First-principles data

formula  functional  remark  refractive index at 1550 nm
amorphous Ge25In14Se32Te29  r²SCAN with HSE06's shift  a learned potential made the glass  3.459
a-As–Se–S (8 at.% As, 86 at.% Se and 6 at.% S)  r²SCAN with HSE06's shift  a learned potential made the glass  2.672
a-Ge–Sb–Se (44 at.% Ge, 22 at.% Sb and 34 at.% Se)  r²SCAN with HSE06's shift  a learned potential made the glass  4.352